Calculated properties

(110)-oriented tetragonal Sr₄AuGa surface (P4/mmm, tetragonal), 8.2 Å film / PET-OMat-S (machine-learned potential) / surface formation energy: 0.36 J m-2
orthorhombic BaNiGe (Pnma, orthorhombic), Si_{Ge} defect, 1 in 8 / SevenNet-0 (machine-learned potential) / substitution energy E_sub: 0.17 eV
ZrNbNi2Ge4 (P4mm) / r2SCAN + SOC / orbital magnetic moment of zirconium with spins along c: 0.000 μ_B / orbital magnetic moment of nickel with spins along c: 0.037 μ_B / m_L(Zr) with spins along the a direction: -0.003 μ_B / m_L(Nb) with spins along the a direction: -0.002 μ_B / m_L(Ni) with spins along the a direction: 0.025 μ_B
rhombohedral Hf₂NiGa₃ (R3̄m, rhombohedral) / DFT-PBEsol / net spin moment: 0.00 μB/atom
cubic La₁₂Ga₃N₄ (Im3̄m, cubic) / r2SCAN+rVV10 / minimum La–N interatomic distance: 2.53 Å / minimum La–Ga interatomic distance: 3.46 Å
Ce3InC (Pm-3m) / DFT-r2SCAN (remark: metallic, and in good metals electrons carry most of the heat) / ratio of bulk to shear moduli (K/G): 1.24 / speed of sound (longitudinal): 4.08 km/s / transverse sound velocity: 2.54 km/s / Debye velocity: 2.80 km/s / Debye temperature (Θ_D): 283 K / κ_ph,min: 0.59 W m⁻¹ K⁻¹
epsilon-Ag₃Sn (Pmmn, orthorhombic) / DFT-r2SCAN / density of states N(E) averaged over approximately E_F ± 0.4 eV: 0.260 states/eV per atom
Ta₂C (0001)/LuMg (100) / r2SCAN+rVV10 / interface separation energy: 3.21 J m-2 / shortest nearest-neighbour distance across the interface: 2.89 Å / ΔΦ (Ta₂C relative to LuMg): 1.82 eV
tetragonal La₂Cu₇Al (P4̄m2, tetragonal) / DFT-r2SCAN / elastic tensor component C11: 119 GPa / elastic tensor component C12: 64.2 GPa / elastic tensor component C13: 88.7 GPa / elastic tensor component C33: 113 GPa / elastic tensor component C44: 28.6 GPa / elastic tensor component C66: 5.1 GPa
orthorhombic BaSi₆ON₈ (Imm2, orthorhombic), F_{O} defect, in the growth that favours it most / r2SCAN with HSE06 band edges (remark: further charges may be stable) / defect formation energy of the 0 charge state for E_F at the valence band edge: 3.23 eV / defect formation energy of the -1 charge state for E_F at the valence band edge: 6.40 eV
trigonal In₃Al₃P₄As₂ (P3m1, trigonal), +2% biaxial strain in the (0001) plane / DFT-HSE06 / electron effective mass m*: 0.12 m_e
tetragonal MgLaSn (P4/nmm, tetragonal) / rSCAN (remark: doubtful: it includes the strain energy of another functional's geometry) / heat of formation: -0.67 eV atom⁻¹
TaCoGe (Pnma) / r2SCAN + SOC (remark: The undoped crystal's own electrons and holes change the coefficient by 10 μV/K or more up to 10²¹ per cm³ at 300 K, up to 10²¹ at 600 K and up to 10²¹ at 900 K, and the second set's often at heavier doping and lower temperature too. Those values, of which some even have their sign reversed, hang on the overlap, and on giving electrons and holes the same relaxation time. HSE06 gives these bands no gap) / relaxation-time-normalized electrical conductivity of the undoped crystal parallel to the a axis at 300 K: 19 ×10¹⁸ per Ω m s / relaxation-time-normalized electrical conductivity of the undoped crystal parallel to the a axis at 600 K: 22 ×10¹⁸ per Ω m s / relaxation-time-normalized electrical conductivity of the undoped crystal parallel to the a axis at 900 K: 26 ×10¹⁸ per Ω m s / undoped electrical conductivity over relaxation time along the b axis at 300 K: 45 ×10¹⁸ per Ω m s / undoped electrical conductivity over relaxation time along the b axis at 600 K: 53 ×10¹⁸ per Ω m s / undoped electrical conductivity over relaxation time along the b axis at 900 K: 60 ×10¹⁸ per Ω m s
monoclinic K₃Sr₂TaO₆ (C2/m, monoclinic) / r2SCAN shifted to the HSE06 gap / index of refraction at 589 nm almost perpendicular to the ab-plane: 1.82 / refractive index at 589 nm in a direction 3° from the a axis: 1.85 / n_b(589 nm): 1.85
SrAuGa2Ge (Imm2) / DFT-r2SCAN / mean Bader atomic volume of strontium: 19.1 Å³ / mean Bader atomic volume of gold: 27.3 Å³ / mean Bader atomic volume of gallium: 19.4 Å³ / mean Bader atomic volume of germanium: 21.8 Å³
tetragonal Sc₄FeCu₃ (P4/mmm, tetragonal) / DFT-r2SCAN / scandium 3d density of states at the Fermi energy per eV per scandium atom: 0.80 / iron 3d density of states at the Fermi energy per eV per iron atom: 1.77 / copper 3d density of states at the Fermi energy per eV per copper atom: 0.11